Simulation summary

DFT-r2SCAN run on rutile CrO2 (P42/mnm) finished: cell volume V = 56.46 Å³, number of formula units Z = 2
DFT-PBE run on trigonal WRuN₂ (P3m1) finished: unit cell volume (Z = 1) = 46.12 Å³
DFT-r2SCAN run on rhombohedral ScRh₃O₆ (R3̄) finished: unit-cell volume (hexagonal axes, 60 atoms) = 651.0 Å³
r2SCAN+SOC run on monoclinic WMoN (C2/m) finished: unit cell volume (Z = 4) = 144.0 Å³
rigid-ion Morse (force field) run on Gd2O3 (P6/mmm) finished: volume of the unit cell (Z = 1) = 98.48 Å³, volume per atom = 19.70 Å³
AM05 run on trigonal FePtNi₂ (P3̄m1) finished: conventional cell volume (Z = 1) = 48.04 Å³, volume per atom = 12.01 Å³
DFT-PBEsol run on rhombohedral MoSi₄C₅ (R3m) finished: unit-cell volume (hexagonal axes) = 324.1 Å³, number of formula units Z = 3
vdW-DF3-opt2 run on trigonal Y₂NbC₂ (P3̄m1) finished: unit-cell volume = 84.00 Å³, number of atoms in the cell = 5